PBEsol+D3(BJ) predicts that AlKTe₂ (#140) has a conventional cell volume (Z = 4) of 460.9 Å³ and a volume per atom of 28.80 Å³.
DFT (PBEsol) gives Ga₃AgAs₂Se₂ (#115) a volume of the unit cell of 188.5 Å³ and a number of atoms in the cell of 8.
HSEsol gives copper strontium tin selenide (#40) a unit-cell volume of 777.9 Å³, a number of formula units Z of 4 and a volume per atom of 24.31 Å³.
PET-OMat-S (machine-learned potential) gives GaMoHf (#107) a cell volume of 104.4 Å³ and a number of formula units Z of 2.
DFT (PBE) predicts that CsLaSn2O6 (I-42m) has a unit cell volume (Z = 2) of 296.9 Å³.
optB88-vdW predicts that BiSbSeTe₂ (#160) has a unit cell volume (hexagonal axes) of 504.8 Å³, a number of atoms in the cell of 15 and a volume per atom of 33.65 Å³.
r2SCANh predicts that MgLiP (#129) has a volume of the conventional unit cell (Z = 2) of 109.7 Å³.
PET-OMAD-S (machine-learned potential) predicts that InIr₂Ta (#139) has a cell volume V of 127.7 Å³ and a number of formula units Z of 2.
MACE-MPA-0 (machine-learned potential) gives ZrTi2V (P4/mmm) a unit cell volume (Z = 1) of 70.13 Å³.
r2SCAN+SOC gives Si3P4 (P63/m) a unit cell volume (14 atoms) of 300.9 Å³.
SevenNet-0 (machine-learned potential) predicts that Pt₈GeSi₇ (#8) has a unit-cell volume of 501.6 Å³ and a number of formula units Z of 2.
DFT-LDA predicts that ZrCuCsS₃ (#63) has a unit cell volume (Z = 4) of 532.6 Å³.
DFT (r2SCAN) gives TaZrScB₆ (#160) a volume of the unit cell (hexagonal axes) of 261.4 Å³ and a number of formula units Z of 3.
DFT (r2SCAN) gives NiCoGe₂ (#26) a cell volume (Z = 2) of 104.7 Å³.
DFT (r2SCAN) predicts that Pt₄RhTa₅ (#123) has a unit cell volume of 160.3 Å³ and a number of formula units Z of 1.
DFT (r2SCAN) predicts that AlNiV₂ (#123) has a cell volume (4 atoms) of 51.64 Å³.